First-principles data

Crystal & Space group & Method & Result \\
\hline
Ag$_{2}$ZnTiSe$_{4}$ & C2 & DFT (PBEsol) & cell volume (Z = 2) 387.7 Å³; volume per atom 24.23 Å³ \\
Al2SnF8 & P2/c & r2SCAN meta-GGA & unit cell volume (Z = 2) 290.0 Å³ \\
La4O4Se3 & C2/m & r2SCAN+D4 & cell volume (22 atoms) 459.1 Å³ \\
Ac$_{2}$PdTl$_{4}$In$_{4}$ & P4/mmm & r2SCAN meta-GGA & unit-cell volume (11 atoms) 307.4 Å³ \\
V$_{2}$PdCuS$_{4}$ & P312 & DFT (PBEsol) & volume of the conventional unit cell 364.7 Å³; number of atoms in the cell 24; volume per atom 15.20 Å³ \\
InBSF$_{4}$ & F$\bar{4}$3m & SevenNet-l3i5 (machine-learned potential) & volume of the conventional unit cell 385.0 Å³; number of formula units Z 4 \\
In$_{2}$SnTe$_{2}$S$_{3}$ & P1 & PET-OMAD-S (machine-learned potential) & unit cell volume 271.9 Å³; number of formula units Z 1 \\
HfZrTiN$_{3}$ & Fmm2 & r2SCAN meta-GGA & unit cell volume (24 atoms) 268.6 Å³ \\
BAlN$_{2}$ & Cm & RPBE & unit-cell volume 133.9 Å³; number of formula units Z 4; volume per atom 8.371 Å³ \\
NiAgCu2 & R-3m & DFT (PBEsol) & unit-cell volume (hexagonal axes, Z = 3) 150.6 Å³ \\
hafnium(IV) silicate & P2/c & PET-OMat-S (machine-learned potential) & conventional cell volume (Z = 2) 135.8 Å³ \\
KSnO$_{2}$ & P$\bar{1}$ & r2SCAN meta-GGA & cell volume V (16 atoms) 281.0 Å³; volume per atom 17.56 Å³ \\
silicon monoselenide & Cmc2$_{1}$ & r2SCAN meta-GGA & unit cell volume 204.9 Å³; number of formula units Z 4; volume per atom 25.61 Å³ \\
BiNbO4 & Cmc21 & DFT (PBEsol) & conventional cell volume 328.5 Å³; number of atoms in the cell 24 \\
CsRb$_{3}$Pd$_{2}$H$_{8}$ & P$\bar{4}$ & DFT (PBEsol) & unit cell volume 294.6 Å³; number of formula units Z 1 \\
TeSe & P1 & r2SCAN+D3(BJ) & volume of the conventional unit cell (6 atoms) 180.8 Å³; volume per atom 30.13 Å³ \\